Computed values

HoCoO3 [Pnma] | HSE06 (remark: 4f levels left out) | calculated energy gap 3.18 eV
Sc8LiMg3 [Cm] | r2SCAN+D3(BJ) | calculated energy gap 0.00 eV
CeRuH6 [R-3m] | HSE06 | calculated energy gap 1.62 eV
trigonal NaAcCu2Sb2 [No. 164] | HSE06 | calculated energy gap 0.00 eV